First-principles data

Crystal & Space group & Theory & Remark & Result \\
\hline
MgCdZn3S5 & R3m & r2SCAN & - & conventional cell volume (hexagonal axes) 638.8 Å³; number of formula units Z 3; volume per atom 21.29 Å³ \\
lithium calcium aluminum germanide (LiCa2AlGe2) & P3m1 & r2SCAN & - & volume of the unit cell (6 atoms) 128.5 Å³ \\
barium copper silicide (BaCuSi2) & Cmcm & MACE-MPA-0 (machine-learned potential) & - & conventional cell volume 343.3 Å³; number of formula units Z 4 \\
As2SSe2 & R-3m & rev-vdW-DF2 & - & unit cell volume (hexagonal axes, 15 atoms) 332.7 Å³ \\
manganese iron sulfide (Mn2Fe6S11) & C2 & r2SCAN & - & volume of the conventional unit cell (38 atoms) 798.8 Å³; volume per atom 21.02 Å³ \\
zinc selenide (ZnSe) & R3m & r2SCAN & - & volume of the conventional unit cell (hexagonal axes, 30 atoms) 682.3 Å³ \\
thallium tungsten oxide (Tl2WO6) & Pbcn & r2SCAN & - & conventional cell volume (Z = 4) 483.1 Å³ \\
Rb2TcBr4F2 & C2/m & r²SCAN+rVV10 & - & unit-cell volume 500.8 Å³; number of atoms in the cell 18 \\
CrV2CN2 & I4/mmm & PET-OMat-S (machine-learned potential) & not the ground state & volume of the unit cell 105.0 Å³; number of formula units Z 2; volume per atom 8.747 Å³ \\
intermetallic Fe5CoNi6 & Cmmm & PBEsol & - & unit-cell volume (24 atoms) 257.3 Å³ \\
Rb2ZnGeSe4 & I-42m & HSE06 & - & cell volume V 465.1 Å³; number of atoms in the cell 16; volume per atom 29.07 Å³ \\
calcium metavanadate (CaV2O6) & C2/m & PBEsol & - & unit-cell volume 261.9 Å³; number of atoms in the cell 18 \\
magnesium vanadium oxide (MgV2O4) & P1 & r²SCAN+U & - & unit cell volume 149.4 Å³; number of atoms in the cell 14; volume per atom 10.67 Å³ \\
BaTiW29Al4Ge2B32 & Cmmm & r2SCAN & - & volume of the conventional unit cell 1554 Å³; number of formula units Z 2 \\
gold thallium phosphide (Au2TlP) & I-42d & r²SCAN+rVV10 & - & unit cell volume (16 atoms) 404.8 Å³ \\
RuAsSe & P21/c & r²SCAN+rVV10 & - & unit cell volume (12 atoms) 211.7 Å³ \\
KCeTeBr2 & Cmcm & r²SCAN+rVV10 & - & volume of the conventional unit cell (20 atoms) 741.2 Å³ \\
TaNbN2 & P-6m2 & optB88-vdW & - & unit-cell volume 44.02 Å³; number of atoms in the cell 4; volume per atom 11.01 Å³ \\
intermetallic Ca2Rh2In & P4/mbm & r2SCAN & - & volume of the conventional unit cell (10 atoms) 214.9 Å³ \\
ZrRh4Al8 & I4/mmm & PBE & - & cell volume 401.4 Å³; number of formula units Z 2 \\
MgY2ScP & P4/mmm & HSE06 & - & volume of the unit cell 140.6 Å³; number of formula units Z 1 \\
Zn2CdHg4STe6 & Cm & PET-MAD-S 1.6 (machine-learned potential) & - & unit cell volume (28 atoms) 888.0 Å³ \\
C49 titanium disilicide & Cmcm & HSE06 & - & conventional cell volume 168.0 Å³; number of formula units Z 4; volume per atom 14.00 Å³ \\
Au2TiAl & Fm-3m & r2SCAN & - & volume of the conventional unit cell 263.5 Å³; number of formula units Z 4; volume per atom 16.47 Å³ \\
strontium molybdenum oxide (SrMo2O4) & P21/m & r2SCAN & - & cell volume V 362.9 Å³; number of formula units Z 4 \\
intermetallic EuMg5 & P6/mmm & LDA+U & - & cell volume 154.2 Å³; number of atoms in the cell 6 \\
Ba2PbTeO6 & C2/m & r2SCAN & - & volume of the unit cell 324.8 Å³; number of formula units Z 2 \\
calcium disulfide (CaS2) & C2/c & LDA & - & unit cell volume (12 atoms) 247.7 Å³ \\
demicheleite-(Cl) (bismuth sulfochloride) & - & PET-MAD-S 1.6+D3(BJ) (machine-learned potential) & - & cell volume 309.0 Å³; number of atoms in the cell 12; volume per atom 25.75 Å³ \\
Y4GaN5 & Immm & PBEsol & - & volume of the conventional unit cell 269.5 Å³; number of atoms in the cell 20 \\
Ti3NbCN3 & Amm2 & PBEsol & - & cell volume V (16 atoms) 156.1 Å³; volume per atom 9.758 Å³ \\
strontium scandium vanadium oxide (Sr2ScVO6) & I4/m & r2SCAN & - & cell volume V 243.6 Å³; number of formula units Z 2; volume per atom 12.18 Å³ \\